Computed values

Ga1 Ir1 Sn3 in C2/m, monoclinic | r2SCAN (remark: metallic, and in good metals electrons carry most of the heat) | K/G: 2.22 | longitudinal wave velocity: 3.89 km/s | transverse sound velocity: 2.06 km/s | mean acoustic wave velocity: 2.31 km/s | Debye temperature (Θ_D): 244 K | minimal lattice thermal conductivity (k_min): 0.56 W/m·K
In1 S1 in R3m, rhombohedral | r2SCAN+rVV10 | maximum phonon frequency: 324 cm-1 | highest LO phonon frequency at Γ: 316 cm-1 | mean vibrational frequency: 183 cm-1 | Debye characteristic temperature from the first moment of the phonon spectrum: 351 K | largest phonon band gap: 91 cm-1 | vibrational zero-point energy: 34.0 meV per atom
Re2 V2 W1 in R-3m, rhombohedral | PBEsol | bulk modulus K: 308 GPa
Cl6 Cs1 Y1 Zn1 in P312, trigonal | r2SCAN+rVV10 | theoretical energy band gap: 4.93 eV
Fe1 Ni2 Rh9 in P4/mmm, tetragonal | r2SCAN | ⟨V_Bader⟩(Fe): 9.8 Å³ | ⟨V_Bader⟩(Ni): 10.3 Å³ | ⟨V_Bader⟩(Rh): 14.3 Å³
Cd1 K2 O7 P2 in C2/c, monoclinic, hole carriers | r2SCAN + SOC | Seebeck coefficient α for a doping density of 1e+18/cm³ at 600 K: 757 uV/K | Seebeck coefficient α for a doping density of 1e+19/cm³ at 600 K: 559 uV/K | Seebeck coefficient α for a doping density of 1e+20/cm³ at 600 K: 363 uV/K | Seebeck coefficient α for a doping density of 1e+21/cm³ at 600 K: 183 uV/K
K1 Nb1 O6 Rh1 Sr1 in Fddd, orthorhombic, double counting: following, bands: pbesol, kelvin: 600 | PBEsol+DMFT at 600 K | proportion of states on the magnetic ions at the poorer edge of the DMFT band gap, defined as 0 if the gap is absent or set by a broad band: 0.00 %
LiLa2Fe2Po2O12 in P3 | r2SCAN+U | m_e* (∥ ab): 1.1 m_0